Calculated properties

With HSE06, we obtain for a random mixed crystal of (In0.375Gd0.625)2O3 (space group Ia-3) a calculated band gap of 3.99 eV. Measurements on BaBi2Nb2O9 (tetragonal, I4/mmm) find a band gap of 3.3 eV. With r2SCAN, we obtain for barium bismuth niobate (BaBi2Nb2O9) (space group Cmc21) a calculated band gap of 2.71 eV. With HSE06, we obtain for ordered NaBa0.5Ca0.5Cl3 (space group R3) a calculated band gap of 6.73 eV. With PBEsol, we obtain for AgPtW (space group P4/nmm) ((001)-plane biaxial strain: +2.4%) a calculated band gap of 0.00 eV. With LDA, we obtain for B2PAs (space group P-4m2) a calculated band gap of 0.96 eV. Measurements on Na2Ti6O13 (C2/m) find a band gap of 3.5 eV (powder). Calculations on Na2Ti6O13 (space group C2/m) with HSE06 yield a calculated band gap of 4.65 eV. Calculations on a random mixed crystal of Bi2Fe0.5Al3.5O9 (space group Pbam) with HSE06 yield a calculated band gap of 3.99 eV. Calculations on La2Cu6Si3 (space group P-62m) with HSE06 yield a calculated band gap of 0.00 eV. With HSE06+D3, we obtain for InPS2Se2 (space group P1) a calculated band gap of 2.83 eV. Calculations on Y2MgHfO6 (space group R3) with HSE06 yield a calculated band gap of 6.37 eV. With HSE06, we obtain for BiIn2S4 (space group P4/nnc) a calculated band gap of 2.70 eV. Calculations on ordered Ta0.5Nb0.5MoC (space group P3m1) with HSE06 yield a calculated band gap of 0.00 eV. With OFR2, we obtain for ditungsten nitride (W2N) (space group P63/mmc) a calculated band gap of 0.00 eV. Calculations on BaDy2Te4 (space group Pnma) with HSE06 (remark: 4f levels left out) yield a calculated band gap of 1.34 eV. Calculations on Cr3Nb (space group Immm) with HSE06 yield a calculated band gap of 0.00 eV. With HSE06, we obtain for K2Mo9S11 (space group R-3c) a calculated band gap of 0.00 eV. Calculations on FeGe3Sr (space group I4mm) with r2SCAN yield a calculated band gap of 0.00 eV. Calculations on O6SbSr2Y(11-20) surface (space group R-3) (5.9 Å slab) with HLE16 yield a calculated band gap of 2.97 eV. Calculations on Rh3V (space group P63/mmc) with HSE06 yield a calculated band gap of 0.00 eV. With HSE06, we obtain for ordered Si0.75Ge0.25C (space group P-43m) a calculated band gap of 2.46 eV. With DD-r2SCANH with spin-orbit coupling, we obtain for CdZn4Te5 (space group P3m1) a calculated band gap of 1.85 eV. With r2SCANh, we obtain for ordered Cs2Cd0.5Zn0.5Ge (space group C2/m) ((001)-plane biaxial strain: -1.5%) a calculated band gap of 1.03 eV. With PBEsol+DMFT, we obtain for Pd5GeP (space group P4/mmm) a calculated band gap of 0.00 eV. In the lab, unstrained Sb2Se3 (Pnma) shows a band gap of 1.2 eV (300 K). Calculations on orthorhombic antimony selenide (space group Pnma) (-2% strain applied along the [001] axis) with B3PW91 yield a calculated band gap of 1.86 eV. With HSE06, we obtain for HfNi2Si2 (space group I4/mmm) a calculated band gap of 0.00 eV. With HSE06, we obtain for Cs2Sb2Sn (space group Ibam) a calculated band gap of 1.21 eV. With r2SCAN+rVV10, we obtain for Bi2S6Sr5Te2 (space group P-3m1) a calculated band gap of 1.36 eV. Calculations on rubidium chlorate (RbClO3) (space group R3m) with r2SCAN yield a calculated band gap of 5.66 eV. With HSE06, we obtain for EuHg7P16 (space group P-6m2) a calculated band gap of 0.00 eV. Calculations on CV3 (space group Pmmn) with HISS yield a calculated band gap of 0.00 eV. Calculations on Ge6Se5SnTe2 (space group Imm2) with HSE06 yield a calculated band gap of 0.37 eV. Calculations on C10H8CaF4O6 (space group C2/c) with HSE06 yield a calculated band gap of 4.49 eV.